compound; space group; method; result
Au2CuGa; P4/mmm, #123; HSE06; "cell volume 62.54 Å³; number of formula units Z 1"
ScNbAl2Sb2; F222, #22; PBEsol; cell volume (Z = 4) 463.1 Å³